Y3Rh2IrIn3 in P-62m / DFT (r2SCAN) / imaginary part of the interband dielectric function at 3 eV 14 / imaginary part of the interband dielectric function at 5 eV 7.9
Pt2Cu3Au2 in C2/m / DFT (r2SCAN) / imaginary part of the interband dielectric function at 3 eV 10 / imaginary part of the interband dielectric function at 5 eV 5.4